Simulation summary

1. Mg3Zn15Ge2F40 in P1: DFT-HSE06 volume of the unit cell 721.8 Å³, number of formula units Z 1, volume per atom 12.03 Å³
2. MoVCs2F6 in P-3m1: r²SCAN+U unit cell volume 192.8 Å³, number of formula units Z 1
3. Pd3Pb in Pm-3m: optB86b-vdW unit-cell volume 67.60 Å³, number of formula units Z 1, volume per atom 16.90 Å³
4. AgLi3I4 in Amm2: DFT-r2SCAN unit cell volume (16 atoms) 537.1 Å³
5. YBiPoSe2 in R3m: optB86b-vdW volume of the conventional unit cell (hexagonal axes, 15 atoms) 456.3 Å³, volume per atom 30.42 Å³
6. yttrium dicarbide (YC2) in Fmmm: DFT-PBEsol unit cell volume (Z = 4) 161.5 Å³, volume per atom 13.46 Å³
7. w-indium mononitride: GFN1-xTB (tight binding) cell volume V 69.65 Å³, number of formula units Z 2
8. W2CuLiNaO8 in P1: SevenNet-0 (machine-learned potential) unit cell volume 156.7 Å³, number of atoms in the cell 13, volume per atom 12.06 Å³
9. Ta4CS5 in C2/m: PET-OMAD-S (machine-learned potential) volume of the conventional unit cell (20 atoms) 330.2 Å³, volume per atom 16.51 Å³
10. Ta5WCo6 in Immm: SevenNet-l3i5 (machine-learned potential) volume of the unit cell 341.1 Å³, number of atoms in the cell 24, volume per atom 14.21 Å³
11. Al4N2PSb in Amm2: PET-MAD-S 1.6 (machine-learned potential) (remark: doubtful: it relaxed to a cell whose proportions differ from the given one's by over 8%) unit cell volume (16 atoms) 256.5 Å³
12. In2Al3AsSb4 in R3m: optB88-vdW volume of the unit cell (hexagonal axes) 943.7 Å³, number of atoms in the cell 30
13. InTi6Te in Pm-3: DFT-PBE cell volume 143.0 Å³, number of formula units Z 1
14. Cu6Ni3CoPt2 in Cm: EAM (force field) unit cell volume (24 atoms) 278.8 Å³
15. Bi2Sn2Pb4O13 in Imm2: DFT-PBEsol volume of the conventional unit cell (42 atoms) 634.6 Å³
16. Sn2GeSi in P3m1: GFN1-xTB (tight binding) volume of the unit cell 111.9 Å³, number of formula units Z 1